{"formula": "KSn₂(AsO₄)₃", "sg": "R-3c", "xc": "r2SCAN meta-GGA", "average Bader charge of K [e]": 0.90, "average Bader charge of Sn [e]": 2.75, "average Bader charge of As [e]": 2.92, "average Bader charge of O [e]": -1.26}
{"formula": "CoNi4Pt3", "sg": "C2/m", "xc": "r2SCAN meta-GGA", "average Bader charge of Co [e]": 0.40, "average Bader charge of Ni [e]": 0.24, "average Bader charge of Pt [e]": -0.45}
{"formula": "Sr₃CaZn₂", "sg": "P4mm", "xc": "r2SCAN meta-GGA", "average Bader charge of Sr [e]": 1.00, "average Bader charge of Ca [e]": 0.95, "average Bader charge of Zn [e]": -1.98}
{"formula": "Y₂Ni₃B₆", "sg": "Cmmm", "xc": "r2SCAN meta-GGA", "average Bader charge of Y [e]": 1.81, "average Bader charge of Ni [e]": -0.15, "average Bader charge of B [e]": -0.53}